Simulation summary

According to DFT (r2SCAN), BiLi$_3$N$_2$ (P$\bar{3}$m1) has an atomic volume of 10.8 Å³/atom.

According to DFT (r2SCAN), U$_6$Se$_5$S$_7$ (Amm2) has a theoretical VBM–CBM gap of 0.00 eV.

According to DFT (r2SCAN), MgCdZn2O4 (Amm2) has a theoretical VBM–CBM gap of 1.11 eV.

According to DFT-PBEsol, Mg2CdZnSe2S2 (Cm) (4 + 4 superlattice) (remark: doubtful) has a CBM effective mass of 0.25 m₀.

At the DFT-PBEsol level, rhombohedral BaTiO3 (R3m) (+0.5% biaxial strain in the (0001) plane) shows a theoretical smallest valence-to-conduction band gap at the same k-point of 2.730 eV. When unstrained BaTiO3 (tetragonal, P4mm) is measured, the smallest direct gap is 3.05 eV (single crystal, 298 K, from k^2 extrapolation, optical absorption edge).

At the DFT-PBEsol level, MgGeN$_2$ (R3m) (-2.4% (0001) biaxial strain) shows an isotropic aggregate V$_S$ of 3.967 km/s and a θ$_D$ from the mean sound velocity of 584.9 K.

At the r2SCAN+rVV10 level, PbF$_2$ (P$\bar{6}$2m) (gap: HSE06, wavelength: 589, thickness: 500) shows a theoretical Kane parameter E$_p$ for the transition across the lowest direct bandgap of 0.00 eV.

According to MACE-MPA-0 (machine-learned potential), CaCO$_3$ (Pnma) has a formation enthalpy of -2.45 eV atom⁻¹. Measurements on it find a formation enthalpy of -1207.1 kJ/mol (aragonite).

At the r2SCAN+rVV10 level, a (101) slab of PaON (P4/nmm) shows a surface semilocal IP of 5.42 eV and a surface χ (semilocal DFT) of 3.47 eV.

At the DFT-PBEsol level, Mg$_2$CaAs$_2$ (P$\bar{3}$m1) (+1.5% (0001) biaxial strain) shows a lowest Γ-point phonon frequency excluding acoustic modes (imaginary reported as negative) of 108.2 cm⁻¹, a lattice thermal conductivity at 300 K, averaged over x, y and z of 5.295 W/mK, a phonon thermal conductivity perpendicular to the c-axis at 300 K of 5.576 W/mK, a lattice contribution to the c-axis thermal conductivity at 300 K of 4.734 W/mK and a mean κ$_{lat}$ of the monoisotopic crystal at T = 300 K of 5.357 W/mK.

According to r2SCAN+rVV10, Ta$_2$Sb (P4/nmm) has an atomic volume of 20.9 Å³/atom.

At the r2SCAN+rVV10 level, ZrTiO4 (Pnnm) shows a crystal density of 4.40 g cm⁻³ and a crystal binding energy relative to isolated atoms of 7.25 eV atom⁻¹. In experiments on ZrTiO4 (orthorhombic, Pbcn), the density is 5.06 g/cm³.

According to DFT-PBEsol, ZrHf$_3$N$_4$ (Pm$\bar{3}$m) has a lowest Γ-point phonon frequency excluding acoustic modes (imaginary reported as negative) of 146.4 cm⁻¹, an electron-phonon interaction constant lambda of 0.689 and an electronic mean free path ℓ at 300 K of 6.151 nm.

According to r2SCAN+D3(BJ), Al3N2As (P3m1) (on the lattice of Al3N2P) has a N(E) within ~0.2 eV of E$_F$ of 0.172 states/eV per atom, a directionally averaged bare plasma frequency of 3.979 eV, an ω$_p$ (basal plane) of 4.342 eV, an intraband plasma energy for polarisation parallel to the c axis of 3.127 eV, an orientation-averaged ρλ product of 22.24 10⁻¹⁶ Ω m² and a ρλ figure of merit for basal-plane transport of 19.11 10⁻¹⁶ Ω m².

According to DFT (r2SCAN), GaNaC (P4/nmm) has a crystal density of 4.22 g cm⁻³ and a crystal binding energy relative to isolated atoms of 3.33 eV atom⁻¹.

According to optB86b-vdW, MoW$_3$Si$_8$ (P2/m) (remark: doubtful: it includes the strain energy of another functional's geometry) has a formation enthalpy of -0.36 eV atom⁻¹.

At the r2SCAN+D3(BJ) level, a sheet of W4Se7S (R3m) (1 layer) shows a cleaving energy of 0.45 J/m^2.

At the hybrid DFT (HSE06) level, TcLiN$_2$ (I$\bar{4}$2d) shows a theoretical VBM–CBM gap of 0.00 eV.

According to DFT (LDA), ThCr2Si2-type Co$_2$SrP$_2$ (I4/mmm) has a theoretical VBM–CBM gap of 0.00 eV.

According to PET-OMAD-S (machine-learned potential), GeSnSSe (R3m) has an elastic stiffness constant C$_{44}$ of 38.46 GPa, a Poisson's ratio ν$_H$ in the Hill approximation of 0.262, a longitudinal acoustic velocity (polycrystalline average) of 3.813 km/s, an isotropic aggregate V$_S$ of 2.167 km/s and a θ$_D$ from the mean sound velocity of 253.0 K.

According to DFT (r2SCAN), MoCd$_2$MgO$_6$ (R3) has a formation enthalpy of -1.93 eV atom⁻¹.

At the DFT (r2SCAN) level, RbTeO$_3$ (Fm$\bar{3}$m) shows a VB1–VB2 splitting at the VBM of 1.51 eV, a minimum CB to CB+1 separation ΔE$_{min}$ around the CBM of 4.82 eV, a minimum splitting between the top two valence bands near the VBM of 0.97 eV, an energy separation between the CBM and the opposite-spin conduction band edge of 0.00 eV and an energy separation between the VBM and the opposite-spin valence band edge of 0.00 eV.

According to DFT (r2SCAN), Ta2Os2Ga (R-3m) has a crystal density of 17.40 g cm⁻³, an energy above the lowest-energy combination of other phases of 60 meV/atom, a crystal binding energy relative to isolated atoms of 7.32 eV atom⁻¹ and a Fermi-level density of states of 0.32 per eV per atom.

According to DFT (LDA), rutile SnO$_2$ (P4$_2$/mnm) (P = 4 GPa) has a hole effective mass (harmonic mean over directions) of 1.362 m₀.

According to r2SCAN+rVV10, BeCdGeSe$_4$ (I$\bar{4}$) has an atomic volume of 23.9 Å³/atom.

According to DFT-PBEsol, a neutral Pt-on-Ti antisite in half-Heusler TiPtGe (F-43m) (24-atom cell) has a theoretical gap between the highest occupied and lowest unoccupied levels of 0.000 eV.

According to DFT (r2SCAN), AuMoTi$_2$ (Fm$\bar{3}$m) has a crystal density of 10.09 g cm⁻³, a crystal binding energy relative to isolated atoms of 4.90 eV atom⁻¹ and a Fermi-level density of states of 0.98 per eV per atom.

According to PET-OMAD-S (machine-learned potential), PdPtTe2 (P-3m1) (+1.2% uniaxial strain along [1-100]) has an atomic volume of 21.4 Å³/atom.

At the band alignment in G0W0 (on r2SCAN's bands) level, a (010) slab of SnPbF$_8$ (Cmmm) shows a surface G0W0 ionization potential of 13.34 eV and a depth of the G0W0 conduction band minimum below the vacuum level at the most stable surface of 7.38 eV.

At the hybrid DFT (HSE06) level, Cs2TlSb (Fm-3m) shows an atomic volume of 45.7 Å³/atom.

At the DFT-PBE level, AlGdCaO$_4$ (Cmc2$_1$) shows a largest local moment of 6.78 Bohr magnetons, a saturation magnetic polarisation J$_s$ of 0.00 T and a ferromagnetic stabilization energy relative to the lowest competing magnetic order of -2 meV per magnetic atom.

At the DFT-PBE level, TlBr (P6$_3$/mmc) shows a total magnetic moment per atom of 0.00 Bohr magnetons per atom.